Computed values

When a 2D slab of TlAuBr4 [C2/m, #12] (4-layer) is calculated with r2SCAN+rVV10, the cleaving energy is 0.23 J m⁻². When a 2D slab of Y2GeCl2 [P-3m1, #164] (2-layer) is calculated with r2SCAN+rVV10, the cleaving energy is 0.22 J m⁻². We ran r2SCAN+D3(BJ) on a 2D slab of SnVHf2Se8 [P2/m, #10] (thickness 1 layer) (remark: not the ground state; doubtful) and found that its cleaving energy is 0.35 J m⁻². We ran r2SCAN+D3(BJ) on a sheet of HfSn4SSe9 [Cm] (1 layer) and found that its cleaving energy is 0.31 J m⁻². When a 2D slab of ordered GaSe0.5S0.5 [Imm2, #44] (2-layer) is calculated with PET-OMat-S+D3(BJ) (machine-learned potential), the cleaving energy is 0.28 J m⁻². We ran rVV10 on a 2D slab of ordered VSnS1.5Se2.5 [Cm, #8] (thickness 1 layer) and found that its cleaving energy is 0.42 J m⁻². When a 2D slab of scandium thiophosphate [P-1, #2] (thickness 1 layer) is calculated with r2SCAN+D3(BJ), the cleaving energy is 0.28 J m⁻². When a sheet of Ti2SiAsTe2 [P-4m2] (1 layer) is calculated with r2SCAN+D3(BJ), the cleaving energy is 0.51 J m⁻². We ran rev-vdW-DF2 on a 2D slab of chromium thiophosphate [C2/m, #12] (thickness 1 layer) and found that its cleaving energy is 0.30 J m⁻². We ran rVV10 on a sheet of Nb3TeCl7 [P-3m1] (2 layers) and found that its cleaving energy is 0.32 J m⁻². When a 2D slab of SnFBr [P21/m, #11] (3-layer) is calculated with rVV10, the cleaving energy is 0.54 J m⁻². We ran HSE06+D3 on a sheet of YSI [Pmmn] (1 layer) and found that its cleaving energy is 0.12 J m⁻². We ran PET-OMAD-S+D3(BJ) (machine-learned potential) on a 2D slab of In6TeS2Se3 [Cm, #8] (thickness 1 layer) and found that its cleaving energy is 0.47 J m⁻². We ran rev-vdW-DF2 on a sheet of P [P-3m1] (2 layers) and found that its cleaving energy is 0.33 J m⁻². We ran PET-OMat-S+D3(BJ) (machine-learned potential) on a 2D slab of Hf3S5Te [P31m, #157] (2-layer) and found that its cleaving energy is 0.40 J m⁻². When a 2D slab of Zr2HfS3Se3 [R3, #146] (2-layer) is calculated with rVV10, the cleaving energy is 0.40 J m⁻². When a 2D slab of PtVS4 [C2/m, #12] (2-layer) is calculated with r2SCAN+D3(BJ), the cleaving energy is 0.48 J m⁻². We ran r2SCAN+D3(BJ)-ATM+SOC on a sheet of Mo3S2Se3Te [Cm] (2 layers) and found that its cleaving energy is 0.37 J m⁻². We ran LDA on a sheet of BSe [Fmm2] (4 layers) and found that its cleaving energy is 0.12 J m⁻². When a 2D slab of ordered SnTe0.25S1.75 [P3m1, #156] (2-layer) is calculated with LDA, the cleaving energy is 0.24 J m⁻². When a sheet of PdSnSe4 [C2/m] (2 layers) is calculated with SCAN+rVV10, the cleaving energy is 0.35 J m⁻². When a 2D slab of ordered PtS1.5Se0.5 [Cm, #8] (2-layer) is calculated with HSE06+D3, the cleaving energy is 0.37 J m⁻². We ran rVV10 on a 2D slab of CoMnSe2 [P-4m2, #115] (thickness 1 layer) (remark: doubtful) and found that its cleaving energy is 0.45 J m⁻². We ran r2SCAN+D3(BJ) on a 2D slab of ReSeTe [P-1, #2] (thickness 1 layer) and found that its cleaving energy is 0.40 J m⁻². When a 2D slab of GaSBr [Pmn21, #31] (thickness 1 layer) is calculated with r2SCAN+D3(BJ), the cleaving energy is 0.22 J m⁻². When a sheet of Zr2NbSe6 [C2/m] (1 layer) is calculated with r2SCAN+D3(BJ), the cleaving energy is 0.36 J m⁻². When a sheet of ScGeSe3 [Cmc21] (2 layers) is calculated with vdW-DF-C09, the cleaving energy is 0.34 J m⁻². When a 2D slab of AgGeSeS2 [C2/m, #12] (thickness 1 layer) is calculated with r2SCAN+D3(BJ), the cleaving energy is 0.32 J m⁻². When a 2D slab of TiSTe [R-3m, #166] (thickness 1 layer) is calculated with rVV10, the cleaving energy is 0.39 J m⁻². We ran MACE-MPA-0+D3(BJ) (machine-learned potential) on a 2D slab of TeAsI [P21/m, #11] (3-layer) and found that its cleaving energy is 0.36 J m⁻². We ran r2SCAN+D3(BJ) on a 2D slab of ordered MoSSe0.5Te0.5 [Cm, #8] (thickness 1 layer) and found that its cleaving energy is 0.43 J m⁻². We ran r2SCAN+D3(BJ) on a 2D slab of tin dioxide [P-3m1, #164] (thickness 1 layer) and found that its cleaving energy is 0.31 J m⁻².